When chalcopyrite MgSiAs2 in I-42d is calculated with DFT (r2SCAN), the electronic contribution to the dielectric constant from r2SCAN is 8.70.
When hexagonal YPO4 is calculated with DFT (r2SCAN), the calculated band-gap energy is 6.19 eV. In experiments on YPO4 (I41/amd), the band gap is 8.1 eV.
We ran DFT (r2SCAN) on KGeAs in R3m and found that its mass density is 3.78 g/cc, its energy relative to competing phases is 35 meV per atom and its cohesive energy is 2.93 eV atom⁻¹.
We ran r2SCAN+rVV10, from the optical spectrum on Hg3BClF3 in Cm and found that its intraband plasma frequency is 4.39 eV.
When TiNbRhH2 in P4/nmm, no. 129 is calculated with DFT (r2SCAN), the mass density is 7.75 g/cc, the energy relative to competing phases is 40 meV per atom, the cohesive energy is 4.73 eV atom⁻¹ and the electronic density of states at the Fermi level N(EF) is 0.45 per eV per atom.
We ran DFT (LDA) on TlBiSe2 in R-3m, no. 166 and found that its mean atomic volume is 27.6 Å^3/atom.
When KAgFeTe2 in I-4m2, no. 119 is calculated with DFT (r2SCAN), the mean atomic volume is 29.4 Å^3/atom.
We ran hybrid DFT (HSE06) on Li2SrTiO4 in P3_121, no. 152 and found that its calculated band-gap energy is 5.96 eV.
We ran r2SCAN+U on Co9O10 in P2, no. 3 and found that its mass density is 4.88 g/cc and its energy relative to competing phases is 110 meV per atom.
When ZrCoAl2 in Cmcm is calculated with DFT (r2SCAN), the mean atomic volume is 15.6 Å^3/atom.
When Cd5Mg2S7 in R3m is calculated with DFT-PBEsol, the mean atomic volume is 24.1 Å^3/atom.
We ran DFT (r2SCAN) on ZrI2 in Pmn21 and found that its electron density-of-states effective mass is 4.44 mₑ, its m*e along the lightest axis is 0.40 mₑ, its vertical energy gap from the conduction band edge to the next band up is 0.01 eV, its DOS effective mass md* for holes is 1.26 mₑ, its mh* along the lightest direction is 0.75 mₑ and its mh* along the heaviest direction is 1.01 mₑ.
When Ti Σ7(21-30) with S is calculated with VASP (PBEsol), the ideal work of separation is 3.19 J/m2, the grain boundary segregation energy is -0.794 eV per solute, the segregation energy of the most weakly bound solute is -0.794 eV and the dilation perpendicular to the boundary plane is 0.305 Å.
We ran DFT (r2SCAN) on V2Fe3IrBe2 in Pn-3m and found that its mass density is 9.19 g/cc, its cohesive energy is 4.95 eV atom⁻¹ and its electronic density of states at the Fermi level N(EF) is 0.54 per eV per atom.
When K2NiAs2 in Cmcm is calculated with PBE0, the calculated Eg^dir is 2.14 eV and the mass density is 3.56 g/cc.
We ran DFT (r2SCAN) on CrZnSbTe in P6_3mc, no. 186 and found that its mass density is 6.10 g/cc, its cohesive energy is 2.67 eV atom⁻¹ and its electronic density of states at the Fermi level N(EF) is 0.287 per eV per atom.